Formula	Space group	System	Functional	Remark	Electron effective mass [m_e]
SrLa2TiO6	R-3	-	PBEsol+U	doubtful	1.86
LiAlBr4	P-42c	-	r2SCAN+rVV10	-	0.42
RbBaF3	R3c	-	r²SCAN	-	0.55
Er2CF2	P-3m1	-	r²SCAN	-	0.54
AgHF2	P6_3/mmc	(0001) in-plane biaxial strain of +0.8%	PBEsol	-	0.55
BiRhBr6	C2	-	r2SCAN+rVV10	-	1.60
Rb2Er2HfTe6	C2/m	-	r2SCAN+rVV10	-	0.58
InAlSb2	R3m	-	r²SCAN	-	0.06
Ra3Fe2O8	R-3m	-	r2SCAN+U	-	2.80
demicheleite-(Br) (BiSBr)	-	-	r2SCAN+rVV10	-	0.50
CaAgZnCl5	C2/c	-	r2SCAN+rVV10	-	0.46
C4H8N3O4As	P1	-	PBEsol+D3(BJ)	doubtful	5.21
La2CrO2Se2	P-1	-	r²SCAN	-	1.50
Ca3SSe2	Immm	-	PBEsol	doubtful	0.38
Li2Pb2S3	C2/m	-	rVV10	-	0.29
K2MgSiS4	I-42m	-	HSE06	-	0.30